{"formula": "rhombohedral IrO6ScSr3", "sg": "R-3c, no. 167", "case": "at 600 kelvin", "xc": "r2SCAN", "lattice thermal conductivity within one 100 nm grain (a) [W/(m K)]": 2.1, "lattice thermal conductivity within one 100 nm grain (b) [W/(m K)]": 2.1, "lattice thermal conductivity within one 100 nm grain (c) [W/(m K)]": 3.9}
{"formula": "orthorhombic F5GdK2", "sg": "Pnma, no. 62", "case": "at 300 kelvin", "xc": "r2SCAN", "lattice thermal conductivity within one 100 nm grain (a) [W/(m K)]": 0.85, "lattice thermal conductivity within one 100 nm grain (b) [W/(m K)]": 1.4, "lattice thermal conductivity within one 100 nm grain (c) [W/(m K)]": 0.86}
{"formula": "rhombohedral DyS2Tl", "sg": "R-3m, no. 166", "case": "at 300 kelvin", "xc": "r²SCAN+rVV10", "lattice thermal conductivity within one 100 nm grain (a) [W/(m K)]": 2.0, "lattice thermal conductivity within one 100 nm grain (b) [W/(m K)]": 2.0, "lattice thermal conductivity within one 100 nm grain (c) [W/(m K)]": 0.90}
{"formula": "Ba4BiSbO", "sg": "I4mm", "case": "at 300 K", "xc": "r²SCAN+rVV10", "lattice thermal conductivity within one 100 nm grain (a) [W/(m K)]": 1.2, "lattice thermal conductivity within one 100 nm grain (b) [W/(m K)]": 1.2, "lattice thermal conductivity within one 100 nm grain (c) [W/(m K)]": 0.66}
{"formula": "perovskite strontium hafnium sulfide", "sg": "Pnma, no. 62", "case": "at 300 kelvin", "xc": "r2SCAN", "lattice thermal conductivity within one 100 nm grain (a) [W/(m K)]": 1.7, "lattice thermal conductivity within one 100 nm grain (b) [W/(m K)]": 1.7, "lattice thermal conductivity within one 100 nm grain (c) [W/(m K)]": 1.4}
{"formula": "monoclinic CaF4V", "sg": "C2/c, no. 15", "case": "at 300 kelvin", "xc": "r²SCAN+U", "lattice thermal conductivity within one 100 nm grain (a) [W/(m K)]": 2.6, "lattice thermal conductivity within one 100 nm grain (b) [W/(m K)]": 2.5, "lattice thermal conductivity within one 100 nm grain (c) [W/(m K)]": 2.5}
{"formula": "rhombohedral AgCrTe2", "sg": "R3m, no. 160", "case": "at 300 kelvin", "xc": "r²SCAN+rVV10", "lattice thermal conductivity within one 100 nm grain (a) [W/(m K)]": 0.82, "lattice thermal conductivity within one 100 nm grain (b) [W/(m K)]": 0.82, "lattice thermal conductivity within one 100 nm grain (c) [W/(m K)]": 0.58}
{"formula": "SrFeP2O7", "sg": "P21/c", "case": "at 300 K", "xc": "r²SCAN+U", "lattice thermal conductivity within one 100 nm grain (a) [W/(m K)]": 2.0, "lattice thermal conductivity within one 100 nm grain (b) [W/(m K)]": 1.9, "lattice thermal conductivity within one 100 nm grain (c) [W/(m K)]": 1.5}
{"formula": "monoclinic yttrium chloride", "sg": "C2/m, no. 12", "case": "at 300 kelvin", "xc": "r²SCAN+rVV10", "lattice thermal conductivity within one 100 nm grain (a) [W/(m K)]": 1.1, "lattice thermal conductivity within one 100 nm grain (b) [W/(m K)]": 1.1, "lattice thermal conductivity within one 100 nm grain (c) [W/(m K)]": 0.52}
{"formula": "trigonal As2K2S6Sn", "sg": "P-3, no. 147", "case": "at 600 kelvin", "xc": "r²SCAN+rVV10", "lattice thermal conductivity within one 100 nm grain (a) [W/(m K)]": 0.97, "lattice thermal conductivity within one 100 nm grain (b) [W/(m K)]": 0.97, "lattice thermal conductivity within one 100 nm grain (c) [W/(m K)]": 0.42}
{"formula": "triclinic Mg4N4Zr", "sg": "P-1, no. 2", "case": "at 300 kelvin", "xc": "r2SCAN", "lattice thermal conductivity within one 100 nm grain (a) [W/(m K)]": 4.4, "lattice thermal conductivity within one 100 nm grain (b) [W/(m K)]": 4.6, "lattice thermal conductivity within one 100 nm grain (c) [W/(m K)]": 3.9}
{"formula": "Eu3(BO3)2", "sg": "C2/c", "case": "at 300 K", "xc": "r2SCAN", "lattice thermal conductivity within one 100 nm grain (a) [W/(m K)]": 2.0, "lattice thermal conductivity within one 100 nm grain (b) [W/(m K)]": 2.1, "lattice thermal conductivity within one 100 nm grain (c) [W/(m K)]": 1.9}
{"formula": "trigonal palladium thiophosphate", "sg": "P-3m1, no. 164", "case": "at 600 kelvin", "xc": "r²SCAN+rVV10", "lattice thermal conductivity within one 100 nm grain (a) [W/(m K)]": 1.2, "lattice thermal conductivity within one 100 nm grain (b) [W/(m K)]": 1.2, "lattice thermal conductivity within one 100 nm grain (c) [W/(m K)]": 0.85}
{"formula": "monoclinic InIrO4", "sg": "P2/c, no. 13", "case": "at 600 kelvin", "xc": "r2SCAN", "lattice thermal conductivity within one 100 nm grain (a) [W/(m K)]": 3.9, "lattice thermal conductivity within one 100 nm grain (b) [W/(m K)]": 3.8, "lattice thermal conductivity within one 100 nm grain (c) [W/(m K)]": 5.8}
{"formula": "LiAg3Ru2O6", "sg": "C2/m", "case": "at 300 K", "xc": "r2SCAN", "lattice thermal conductivity within one 100 nm grain (a) [W/(m K)]": 4.7, "lattice thermal conductivity within one 100 nm grain (b) [W/(m K)]": 4.5, "lattice thermal conductivity within one 100 nm grain (c) [W/(m K)]": 7.8}
{"formula": "monoclinic Ag2LaO4", "sg": "C2/c, no. 15", "case": "at 600 kelvin", "xc": "r2SCAN", "lattice thermal conductivity within one 100 nm grain (a) [W/(m K)]": 3.8, "lattice thermal conductivity within one 100 nm grain (b) [W/(m K)]": 4.0, "lattice thermal conductivity within one 100 nm grain (c) [W/(m K)]": 3.7}
{"formula": "monoclinic Ta2Te3", "sg": "C2/m, no. 12", "case": "at 600 kelvin", "xc": "r²SCAN+rVV10", "remark": "metallic, and in good metals electrons carry most of the heat; by r2SCAN, their part is 3.4 W/(m K) at 300 K; the lattice part leaves out scattering by electrons, so may be too high", "lattice thermal conductivity within one 100 nm grain (a) [W/(m K)]": 0.29, "lattice thermal conductivity within one 100 nm grain (b) [W/(m K)]": 3.0, "lattice thermal conductivity within one 100 nm grain (c) [W/(m K)]": 1.2}
{"formula": "monoclinic Mg2NiO8Ta2", "sg": "C2/c, no. 15", "case": "at 300 kelvin", "xc": "r²SCAN+U", "lattice thermal conductivity within one 100 nm grain (a) [W/(m K)]": 2.9, "lattice thermal conductivity within one 100 nm grain (b) [W/(m K)]": 3.7, "lattice thermal conductivity within one 100 nm grain (c) [W/(m K)]": 4.5}
{"formula": "K5ScO4", "sg": "Pmmn", "case": "at 300 K", "xc": "r2SCAN", "lattice thermal conductivity within one 100 nm grain (a) [W/(m K)]": 1.9, "lattice thermal conductivity within one 100 nm grain (b) [W/(m K)]": 1.8, "lattice thermal conductivity within one 100 nm grain (c) [W/(m K)]": 1.3}
{"formula": "tetragonal AgAlCd2O4", "sg": "I-42m, no. 121", "case": "at 300 kelvin", "xc": "r2SCAN", "lattice thermal conductivity within one 100 nm grain (a) [W/(m K)]": 1.1, "lattice thermal conductivity within one 100 nm grain (b) [W/(m K)]": 1.1, "lattice thermal conductivity within one 100 nm grain (c) [W/(m K)]": 0.94}
{"formula": "Y2Pd2O5", "sg": "P42/m", "case": "at 300 K", "xc": "r2SCAN", "lattice thermal conductivity within one 100 nm grain (a) [W/(m K)]": 4.1, "lattice thermal conductivity within one 100 nm grain (b) [W/(m K)]": 4.1, "lattice thermal conductivity within one 100 nm grain (c) [W/(m K)]": 5.9}
{"formula": "RuSbO4", "sg": "P21/c", "case": "at 600 K", "xc": "r2SCAN", "lattice thermal conductivity within one 100 nm grain (a) [W/(m K)]": 11, "lattice thermal conductivity within one 100 nm grain (b) [W/(m K)]": 9.5, "lattice thermal conductivity within one 100 nm grain (c) [W/(m K)]": 12}
{"formula": "rhombohedral O6RhSmSr3", "sg": "R-3c, no. 167", "case": "at 600 kelvin", "xc": "r2SCAN", "lattice thermal conductivity within one 100 nm grain (a) [W/(m K)]": 1.8, "lattice thermal conductivity within one 100 nm grain (b) [W/(m K)]": 1.8, "lattice thermal conductivity within one 100 nm grain (c) [W/(m K)]": 2.9}
{"formula": "rhombohedral Ag4P10Sn", "sg": "R3m, no. 160", "case": "at 300 kelvin", "xc": "r2SCAN", "remark": "metallic, and in good metals electrons carry most of the heat; the lattice part leaves out scattering by electrons, so may be too high", "lattice thermal conductivity within one 100 nm grain (a) [W/(m K)]": 1.4, "lattice thermal conductivity within one 100 nm grain (b) [W/(m K)]": 1.4, "lattice thermal conductivity within one 100 nm grain (c) [W/(m K)]": 1.6}